{"compound": "lithium tetrafluoroaluminate", "space_group": "F-43m", "method": "PBE", "unit cell volume [Å³]": 559.2, "number of formula units Z": 4, "volume per atom [Å³]": 23.30}
{"compound": "MnNb4C2S4", "space_group": "P2/m", "method": "r2SCAN", "unit cell volume [Å³]": 169.8, "number of formula units Z": 1}
{"compound": "Zr2MoRu", "space_group": "Fm-3m", "method": "PBE", "unit cell volume [Å³]": 287.7, "number of formula units Z": 4}
{"compound": "Ga3NAs2", "space_group": "P3m1", "method": "PBE", "unit cell volume (6 atoms) [Å³]": 117.8, "volume per atom [Å³]": 19.63}
{"compound": "MgAuZn2Ge", "space_group": "I4mm", "method": "HSE06", "unit cell volume (Z = 2) [Å³]": 180.0}
{"compound": "KTlF2", "space_group": "P2_1/m", "method": "r2SCAN+rVV10", "unit cell volume [Å³]": 157.4, "number of atoms in the cell": 8, "volume per atom [Å³]": 19.67}
{"compound": "Al2TeSe", "space_group": "P4/mmm", "method": "PET-MAD-S 1.6 (machine-learned potential)", "unit cell volume [Å³]": 83.77, "number of atoms in the cell": 4}
{"compound": "Pd3Ni", "space_group": "C2/c", "method": "EAM (force field)", "unit cell volume (Z = 4) [Å³]": 224.2, "volume per atom [Å³]": 14.01}
{"compound": "Zr5O2N", "space_group": "C2/c", "method": "r2SCAN", "unit cell volume (Z = 4) [Å³]": 481.0, "volume per atom [Å³]": 15.03}
{"compound": "blue gold (AuIn2)", "method": "rev-vdW-DF2", "unit cell volume (Z = 4) [Å³]": 292.0}
{"compound": "half-Heusler lithium zinc arsenide", "space_group": "F-43m", "method": "PET-OMAD-S (machine-learned potential)", "unit cell volume (Z = 4) [Å³]": 203.2}
{"compound": "Zr2NiPd", "space_group": "Amm2", "method": "r2SCAN", "unit cell volume [Å³]": 143.0, "number of atoms in the cell": 8, "volume per atom [Å³]": 17.87}